First-principles data

tetragonal TlInTe2 (space group I4/mcm) by derived from HSE06 and from an estimate of the branch point (r²SCAN) -> shifted branch-point energy relative to the valence band maximum 0.591 eV